First-principles data

Within r2SCAN, Fe2Co (I4/mmm, no. 139) is found to have a hyperbolic window width of 0.00 eV and an average interband ε₂ between 800 and 2500 nm of 20.

La2Rh3IrGa4 (P-4m2, no. 115) was studied in r2SCAN, where its hyperbolic window width equals 0.00 eV and its average interband ε₂ between 800 and 2500 nm equals 26.

Within r2SCAN, La8Au2In (C2/m) is found to have a hyperbolic window width of 0.00 eV and an average interband ε₂ between 800 and 2500 nm of 52.

Within r2SCAN, SrPt2GeSb (P21/m, no. 11) is found to have a hyperbolic window width of 0.00 eV and an average interband ε₂ between 800 and 2500 nm of 33.

La3Pd2Au (R-3c, no. 167) was studied in r2SCAN, where its hyperbolic window width equals 0.00 eV and its average interband ε₂ between 800 and 2500 nm equals 35.

Sr2RhSi (Amm2, no. 38) was studied in r2SCAN, where its hyperbolic window width equals 0.52 eV and its average interband ε₂ between 800 and 2500 nm equals 17.

Zr6FeAu2 (P-62m, no. 189) was studied in r2SCAN, where its hyperbolic window width equals 0.00 eV and its average interband ε₂ between 800 and 2500 nm equals 51.

Within r2SCAN, Ti2CO (I41/amd) is found to have a hyperbolic window width of 0.00 eV and an average interband ε₂ between 800 and 2500 nm of 20.